## rhombohedral Ag9La2Ca (R-3m)
DFT-r2SCAN results
number of 5d electrons per lanthanum atom in filled states: 2.4
barycentre of the filled part of the La 5d band referenced to the Fermi energy: -2.05 eV
number of 4f electrons per lanthanum atom in filled states: 0.2
barycentre of the filled part of the La 4f band referenced to the Fermi energy: -1.88 eV
number of 4d electrons per silver atom in filled states: 9.8
barycentre of the filled part of the Ag 4d band referenced to the Fermi energy: -4.99 eV

## cubic Co4YCa (F-43m)
DFT-r2SCAN results
number of 4d electrons per yttrium atom in filled states: 2.5
barycentre of the filled part of the Y 4d band referenced to the Fermi energy: -2.32 eV
number of 3d electrons per cobalt atom in filled states: 7.8
barycentre of the filled part of the Co 3d band referenced to the Fermi energy: -2.39 eV

## orthorhombic Al3Nb2Ti3 (Immm)
DFT-r2SCAN results
number of 3d electrons per titanium atom in filled states: 2.9
barycentre of the filled part of the Ti 3d band referenced to the Fermi energy: -1.52 eV
number of 4d electrons per niobium atom in filled states: 4.3
barycentre of the filled part of the Nb 4d band referenced to the Fermi energy: -1.94 eV
number of 3p electrons per aluminum atom in filled states: 2.4
barycentre of the filled part of the Al 3p band referenced to the Fermi energy: -2.87 eV

## monoclinic BiAsN (Cm)
r2SCAN+rVV10 results
number of 6s electrons per bismuth atom in filled states: 1.9
occupied Bi 6s band center relative to the valence band maximum: -11.01 eV
number of 6p electrons per bismuth atom in filled states: 2.8
occupied Bi 6p band center relative to the valence band maximum: -2.85 eV
number of 4s electrons per arsenic atom in filled states: 1.8
occupied As 4s band center relative to the valence band maximum: -10.53 eV

## hexagonal CrCaGe3 (P63/mmc)
DFT-r2SCAN results
number of 3d electrons per chromium atom in filled states: 5.1
barycentre of the filled part of the Cr 3d band referenced to the Fermi energy: -2.04 eV
number of 4s electrons per germanium atom in filled states: 1.5
barycentre of the filled part of the Ge 4s band referenced to the Fermi energy: -8.61 eV
number of 4p electrons per germanium atom in filled states: 3.1
barycentre of the filled part of the Ge 4p band referenced to the Fermi energy: -2.94 eV

## La2PtAl6 (P-3m1)
DFT-r2SCAN results
number of 3p electrons per aluminum atom in filled states: 2.0
barycentre of the filled part of the Al 3p band referenced to the Fermi energy: -3.06 eV

## monoclinic ZnAcSbO5 (C2/c)
DFT-r2SCAN results
number of 3d electrons per zinc atom in filled states: 9.9
occupied Zn 3d band center relative to the valence band maximum: -4.17 eV
number of 6d electrons per actinium atom in filled states: 1.0
occupied Ac 6d band center relative to the valence band maximum: -2.53 eV
number of 5f electrons per actinium atom in filled states: 0.4
occupied Ac 5f band center relative to the valence band maximum: -2.12 eV

## tetragonal Al3Ni2V (P4/mmm)
DFT-r2SCAN results
number of 3d electrons per vanadium atom in filled states: 4.0
barycentre of the filled part of the V 3d band referenced to the Fermi energy: -1.75 eV
number of 3d electrons per nickel atom in filled states: 9.0
barycentre of the filled part of the Ni 3d band referenced to the Fermi energy: -2.48 eV
number of 3p electrons per aluminum atom in filled states: 2.4
barycentre of the filled part of the Al 3p band referenced to the Fermi energy: -4.26 eV

## orthorhombic Ag4ScCa (Cmmm)
DFT-r2SCAN results
number of 3d electrons per scandium atom in filled states: 1.9
barycentre of the filled part of the Sc 3d band referenced to the Fermi energy: -1.56 eV
number of 4d electrons per silver atom in filled states: 9.8
barycentre of the filled part of the Ag 4d band referenced to the Fermi energy: -4.98 eV

## orthorhombic InAu5Pd2 (Pbam)
DFT-r2SCAN results
number of 5p electrons per indium atom in filled states: 2.2
barycentre of the filled part of the In 5p band referenced to the Fermi energy: -4.37 eV

## trigonal AlCaAtO6 (P-31c)
DFT-r2SCAN results
number of 3p electrons per aluminum atom in filled states: 0.6
occupied Al 3p band center relative to the valence band maximum: -3.25 eV
number of 6p electrons per astatine atom in filled states: 1.6
occupied At 6p band center relative to the valence band maximum: -5.11 eV
number of 2p electrons per oxygen atom in filled states: 5.0
occupied O 2p band center relative to the valence band maximum: -1.79 eV

## monoclinic TiTl2Sb2Se6 (C2/m)
r2SCAN+rVV10 results
number of 6s electrons per thallium atom in filled states: 1.9
occupied Tl 6s band center relative to the valence band maximum: -5.18 eV
number of 6p electrons per thallium atom in filled states: 1.0
number of 3d electrons per titanium atom in filled states: 2.6
occupied Ti 3d band center relative to the valence band maximum: -2.62 eV
number of 5s electrons per antimony atom in filled states: 1.9

## orthorhombic Bi4ZrSc3 (Cmmm)
r2SCAN+rVV10 results
number of 3d electrons per scandium atom in filled states: 1.8
barycentre of the filled part of the Sc 3d band referenced to the Fermi energy: -2.42 eV
number of 4d electrons per zirconium atom in filled states: 3.0
barycentre of the filled part of the Zr 4d band referenced to the Fermi energy: -2.64 eV
number of 6s electrons per bismuth atom in filled states: 1.7
barycentre of the filled part of the Bi 6s band referenced to the Fermi energy: -11.47 eV

## tetragonal Ni4Ti4Ge7 (I4/mmm)
DFT-r2SCAN results
number of 4p electrons per germanium atom in filled states: 3.0
barycentre of the filled part of the Ge 4p band referenced to the Fermi energy: -4.07 eV

## Ag3ClF4 (Cc)
DFT-r2SCAN results
number of 4d electrons per silver atom in filled states: 9.5
occupied Ag 4d band center relative to the valence band maximum: -2.53 eV
number of 3p electrons per chlorine atom in filled states: 5.5
occupied Cl 3p band center relative to the valence band maximum: -3.25 eV
number of 2p electrons per fluorine atom in filled states: 5.7
occupied F 2p band center relative to the valence band maximum: -3.94 eV

## SrMg2ZnF8 (Cmmm)
DFT-r2SCAN results
number of 3d electrons per zinc atom in filled states: 10
occupied Zn 3d band center relative to the valence band maximum: -2.44 eV
number of 2p electrons per fluorine atom in filled states: 5.8
occupied F 2p band center relative to the valence band maximum: -1.85 eV

## tetragonal Ta4BAs (P4/mcc)
DFT-r2SCAN results
number of 5d electrons per tantalum atom in filled states: 4.0
barycentre of the filled part of the Ta 5d band referenced to the Fermi energy: -2.87 eV
number of 2p electrons per boron atom in filled states: 2.6
barycentre of the filled part of the B 2p band referenced to the Fermi energy: -4.00 eV
number of 4s electrons per arsenic atom in filled states: 1.4
barycentre of the filled part of the As 4s band referenced to the Fermi energy: -13.23 eV

## tetragonal Zn8Pd4Y (I4/mmm)
DFT-r2SCAN results
number of 4d electrons per yttrium atom in filled states: 2.4
barycentre of the filled part of the Y 4d band referenced to the Fermi energy: -2.45 eV
number of 4d electrons per palladium atom in filled states: 9.5
barycentre of the filled part of the Pd 4d band referenced to the Fermi energy: -3.47 eV
number of 3d electrons per zinc atom in filled states: 10
barycentre of the filled part of the Zn 3d band referenced to the Fermi energy: -7.46 eV

## Y6ScS8 (Fm-3m)
DFT-r2SCAN results
number of 4d electrons per yttrium atom in filled states: 2.1
number of 3d electrons per scandium atom in filled states: 1.7
number of 3p electrons per sulfur atom in filled states: 4.7
barycentre of the filled part of the S 3p band referenced to the Fermi energy: -5.13 eV

## kilchoanite (tricalcium disilicate)
DFT-r2SCAN results
number of 3p electrons per silicon atom in filled states: 0.9
occupied Si 3p band center relative to the valence band maximum: -3.45 eV
number of 2p electrons per oxygen atom in filled states: 5.3
occupied O 2p band center relative to the valence band maximum: -1.88 eV

## monoclinic Ru2Sc2Si2C (C2/m)
DFT-r2SCAN results
number of 3d electrons per scandium atom in filled states: 1.8
barycentre of the filled part of the Sc 3d band referenced to the Fermi energy: -2.29 eV
number of 4d electrons per ruthenium atom in filled states: 7.3
barycentre of the filled part of the Ru 4d band referenced to the Fermi energy: -3.45 eV
number of 3p electrons per silicon atom in filled states: 2.9
barycentre of the filled part of the Si 3p band referenced to the Fermi energy: -3.74 eV

## Rb2Na2SiO4 (Pbca)
DFT-r2SCAN results
number of 4p electrons per rubidium atom in filled states: 5.9
occupied Rb 4p band center relative to the valence band maximum: -9.65 eV
number of 3p electrons per silicon atom in filled states: 0.9
occupied Si 3p band center relative to the valence band maximum: -3.01 eV
number of 2p electrons per oxygen atom in filled states: 5.3
occupied O 2p band center relative to the valence band maximum: -1.48 eV

## triclinic IrP2O7 (P-1)
DFT-r2SCAN results
number of 5d electrons per iridium atom in filled states: 6.7
occupied Ir 5d band center relative to the valence band maximum: -3.23 eV
number of 3p electrons per phosphorus atom in filled states: 1.1
occupied P 3p band center relative to the valence band maximum: -6.99 eV
number of 2p electrons per oxygen atom in filled states: 5.0
occupied O 2p band center relative to the valence band maximum: -4.67 eV

## monoclinic In2Co3Ge2 (C2/m)
DFT-r2SCAN results
number of 3d electrons per cobalt atom in filled states: 8.0
barycentre of the filled part of the Co 3d band referenced to the Fermi energy: -1.81 eV
number of 5s electrons per indium atom in filled states: 1.2
barycentre of the filled part of the In 5s band referenced to the Fermi energy: -5.91 eV
number of 5p electrons per indium atom in filled states: 2.1
barycentre of the filled part of the In 5p band referenced to the Fermi energy: -3.66 eV

## tetragonal InTiHf2 (P4/mmm)
DFT-r2SCAN results
number of 5d electrons per hafnium atom in filled states: 3.1
barycentre of the filled part of the Hf 5d band referenced to the Fermi energy: -1.67 eV
number of 3d electrons per titanium atom in filled states: 2.8
barycentre of the filled part of the Ti 3d band referenced to the Fermi energy: -1.27 eV
number of 5s electrons per indium atom in filled states: 1.1
barycentre of the filled part of the In 5s band referenced to the Fermi energy: -6.55 eV

## monoclinic Ag8Pd3 (C2/m)
DFT-r2SCAN results
number of 4d electrons per palladium atom in filled states: 9.6
barycentre of the filled part of the Pd 4d band referenced to the Fermi energy: -2.12 eV
number of 4d electrons per silver atom in filled states: 9.9
barycentre of the filled part of the Ag 4d band referenced to the Fermi energy: -4.58 eV

## 6H-perovskite Ir2NiBa3O9
r2SCAN+U results
number of 2p electrons per oxygen atom in filled states: 5.0
barycentre of the filled part of the O 2p band referenced to the Fermi energy: -3.69 eV

## RbCuPuTe3 (Cmcm)
r2SCAN+rVV10 results
number of 4p electrons per rubidium atom in filled states: 6.0
occupied Rb 4p band center relative to the valence band maximum: -11.17 eV
number of 3d electrons per copper atom in filled states: 9.8
occupied Cu 3d band center relative to the valence band maximum: -2.14 eV
number of 6d electrons per plutonium atom in filled states: 2.5
number of 5f electrons per plutonium atom in filled states: 5.2

## orthorhombic PtMgSi (Pnma)
DFT-r2SCAN results
number of 5d electrons per platinum atom in filled states: 9.1
barycentre of the filled part of the Pt 5d band referenced to the Fermi energy: -4.66 eV
number of 3p electrons per silicon atom in filled states: 3.4
barycentre of the filled part of the Si 3p band referenced to the Fermi energy: -4.39 eV

## rhombohedral Ir5Ni2Y2 (R-3m)
DFT-r2SCAN results
number of 4d electrons per yttrium atom in filled states: 2.1
barycentre of the filled part of the Y 4d band referenced to the Fermi energy: -2.95 eV
number of 3d electrons per nickel atom in filled states: 8.8
barycentre of the filled part of the Ni 3d band referenced to the Fermi energy: -1.96 eV
number of 5d electrons per iridium atom in filled states: 8.0
barycentre of the filled part of the Ir 5d band referenced to the Fermi energy: -3.25 eV

## tetragonal Al2Fe2LaB (P4/mmm)
DFT-r2SCAN results
number of 3p electrons per aluminum atom in filled states: 2.2
barycentre of the filled part of the Al 3p band referenced to the Fermi energy: -2.80 eV
number of 2p electrons per boron atom in filled states: 2.6
barycentre of the filled part of the B 2p band referenced to the Fermi energy: -3.22 eV

## monoclinic V7Ba8O22 (C2/m)
r2SCAN+U results
number of 5p electrons per barium atom in filled states: 5.9
occupied Ba 5p band center relative to the valence band maximum: -12.98 eV
number of 3d electrons per vanadium atom in filled states: 3.0
occupied V 3d band center relative to the valence band maximum: -4.44 eV
number of 2p electrons per oxygen atom in filled states: 5.0
occupied O 2p band center relative to the valence band maximum: -4.53 eV